Simulation summary

Ba₄BiO₆ (112̄0) surface [R3̄c], Ba₂O₂-terminated, with Ba beneath
functional: r²SCAN
change in distance of the outermost O atoms from the slab midplane on relaxation: -0.13 Å
change in distance of the outermost Ba atoms from the slab midplane on relaxation: -0.24 Å

B6Sb [R-3m], (10-11) surface
functional: r2SCAN+rVV10
VBM depth below vacuum: 5.63 eV

AsCdPSn [R3m], electrons in the conduction band
functional: r2SCAN with spin–orbit coupling
remark: The undoped crystal's own electrons and holes change the coefficient by 10 μV/K or more up to 10¹⁹ per cm³ at 300 K, up to 10²⁰ at 600 K and up to 10²⁰ at 900 K, and the second set's often at heavier doping and lower temperature too. Those values hang on the overlap, and on giving electrons and holes the same relaxation time. r2SCAN can close a real gap. HSE06 gives these bands a gap of 0.05 eV
(S²σ/τ)_max at T = 600 K subject to abs(S) ≥ 100 μV/K: 21 ×10¹⁰ W/(m K² s)
(S²σ/τ)_max at T = 900 K subject to abs(S) ≥ 100 μV/K: 53 ×10¹⁰ W/(m K² s)

AsPSiZn [I2₁2₁2₁]
functional: GGA-PBEsol
volume: 20.0 Å³ per atom

PbGa2UBr8 [P2/m]
functional: r2SCAN+U
energy above the convex hull: 114 meV atom⁻¹
crystal density: 4.58 g/cc

CoIn₂Sc₃Y₃ [P6̄2m]
functional: r²SCAN
bulk elastic modulus: 64 GPa

AgC₄Fe₃O₁₂ [R32]
functional: r2SCAN+U
energy above the convex hull: 28 meV atom⁻¹
crystal density: 4.10 g/cc

NaBaBO3 [C2/m], at 300 K
functional: r²SCAN
lattice thermal conductivity without isotope scattering: 1.8 W/m·K
volumetric heat capacity at constant volume: 2.24 MJ/(m³ K)

YTi2Co2 [Fmmm]
functional: PBEsol+U+SOC
average DOS within approximately ±0.4 eV of the Fermi level: 0.851 states/eV per atom

C6H8Cl2N2O2Zn [Pc], holes
functional: HSE06 with spin–orbit coupling
remark: The holes are so heavy that they may hop rather than move in bands, which the calculation assumes
maximum PF/τ at 300 K: 8.8 ×10¹⁰ W/(m K² s)
maximum PF/τ at 600 K: 8.2 ×10¹⁰ W/(m K² s)
maximum PF/τ at 900 K: 6.5 ×10¹⁰ W/(m K² s)

ordered PdSn₀.₅Ge₀.₅ [Pmn2₁]
functional: r²SCAN
4s-projected electron count per Ge site in the occupied bands: 1.5
band center ε_4s − E_F of occupied Ge states: -8.83 eV
4p-projected electron count per Ge site in the occupied bands: 2.6
band center ε_4p − E_F of occupied Ge states: -3.82 eV

hexagonal WSe₂ (0001) on trigonal SrZn₂As₂ (0001)
functional: r2SCAN+rVV10
work of separation W_sep: 0.381 J m⁻²
minimum distance across the interface d_min: 3.00 Å
dipole potential step across the interface: -0.264 eV

RhTa [P2₁/m]
functional: r²SCAN
bulk elastic modulus: 244 GPa

Ta₁₋ₓMoₓ (x = 0.75) [Im3̄m], random substitutional alloy
functional: r²SCAN
formation energy per atom: -0.10 eV/atom

AuCl₆K₃ [P2₁/c]
functional: r2SCAN+rVV10
minimum Au–Cl interatomic distance: 2.31 Å
minimum K–Cl interatomic distance: 3.07 Å

Cs₃F₆Hg [P2₁/c]
functional: r²SCAN
minimum Hg–F interatomic distance: 2.09 Å
minimum Cs–F interatomic distance: 2.84 Å

NNiSiSr [P4/nmm]
functional: r²SCAN
minimum Si–N interatomic distance: 1.69 Å
minimum Ni–Si interatomic distance: 2.31 Å
minimum Sr–N interatomic distance: 2.62 Å

Ca₂LaN [I4/mmm]
functional: r²SCAN
remark: the magnetic order is undecided
max. atomic moment: 0.03 μ_B
volume magnetization μ_0M: 0.02 T
unsigned degree of spin polarisation at E_F: 2 %

HfTiTe4 [P2/m], sheet, 1 layer
functional: rVV10
E_vac − E_F: 4.95 eV

Mn4CoZnN2 [P-6m2]
functional: r²SCAN
elastic tensor component C11: 234 GPa
elastic tensor component C12: 60.9 GPa
elastic tensor component C13: 68.6 GPa
elastic tensor component C33: 269 GPa
elastic tensor component C44: 90.2 GPa

KRbS [Pnma], H interstitial (Hᵢ)
functional: DD-RSH-CAM
charge-state transition level (+/-) referenced to the VBM: 3.32 eV
charge-state transition level (+/-) under the CBM: 1.41 eV

Sc2PdAu [Fm-3m]
functional: r²SCAN
bulk elastic modulus: 120 GPa

CoMg₄Y₉ [P6₃/mmc]
functional: r²SCAN
remark: metallic, and in good metals electrons carry most of the heat
bulk modulus divided by modulus of rigidity: 1.77
longitudinal sound velocity v_L: 4.44 km/s
transverse sound velocity: 2.52 km/s
average acoustic velocity: 2.80 km/s
T_D: 274 K
κ_L,min: 0.57 W/m·K

CaLa₂S₄ [I4̄2d]
functional: r²SCAN
bulk elastic modulus: 67 GPa

Mg₈Pt₆Sc [R3̄], neutral Mg vacancy (VMg) (11-fold site), 30-atom cell, from the pure elements
functional: r²SCAN
formation energy: 2.16 eV

Br₄F₂K₂V [I4/mmm]
functional: r2SCAN+U+rVV10
net magnetization: 0.00 Bohr magnetons per atom

AsGe₂Rh₅ [Pbam]
functional: r²SCAN
4s-projected electron count per As site in the occupied bands: 1.5
band center ε_4s − E_F of occupied As states: -12.81 eV
4p-projected electron count per As site in the occupied bands: 3.3
band center ε_4p − E_F of occupied As states: -5.39 eV

BaGa₃Zn [I4mm]
functional: r2SCAN+SOC
average DOS within approximately ±0.2 eV of the Fermi level: 0.369 states/eV per atom

Hg₂S₄Si [I4̄2m]
functional: SG4
remark: without LO-TO splitting
maximum zone-center phonon frequency (no LO-TO splitting): 519 1/cm

Si [C2/m]
functional: r²SCAN
phonon cutoff frequency: 542 1/cm
mean vibrational frequency: 331 1/cm
Debye temperature from the mean phonon frequency: 635 K
largest phonon band gap: 0 1/cm
E_ZPE: 61.6 meV atom⁻¹
constant-volume specific heat capacity at 298 K: 0.705 kJ/(kg K)
experiment: Si (Fd-3m): Debye temperature 640 K (bulk value)

VNi6Ge [P4/mmm]
functional: r²SCAN
elastic shear modulus: 76 GPa
modulus of elasticity in tension: 204 GPa

Li3SbO4 [P2/c]
functional: DD-RSH-CAM with spin-orbit coupling
computed E_g^dir − E_g (DD-RSH-CAM): 0.18 eV